compound	symmetry	theory	remark	result
Ag2TiO3	C2/c	r2SCAN+SOC	-	Seebeck coefficient α (undoped, direction of maximum σ, T = 900 K) -913 uV/K; Seebeck coefficient S of the undoped material at 900 K along the axis of second-highest conductivity -647 uV/K; intrinsic S at T = 900 K along the principal axis with the smallest σ -579 uV/K
monoclinic CaSnS2	P2_1/m	r2SCAN+SOC	The undoped crystal's own electrons and holes change the coefficient by 10 μV/K or more up to 10¹⁸ per cm³ at 900 K, and the second set's often at heavier doping and lower temperature too. Those values hang on the gap, and on giving electrons and holes the same relaxation time. r2SCAN usually makes a gap too narrow. HSE06 gives these bands a gap of 0.81 eV	S_undoped(300 K) 181 uV/K; S_undoped(600 K) 124 uV/K; S_undoped(900 K) 94 uV/K
monoclinic RhSi3P3	P2_1	r2SCAN+SOC	-	Seebeck coefficient α (undoped, direction of maximum σ, T = 900 K) -71 uV/K; Seebeck coefficient S of the undoped material at 900 K along the axis of second-highest conductivity -65 uV/K; intrinsic S at T = 900 K along the principal axis with the smallest σ -330 uV/K
AgGaTeSe	I212121	HSE06+SOC	-	S_undoped(600 K) -686 uV/K; S_undoped(900 K) -466 uV/K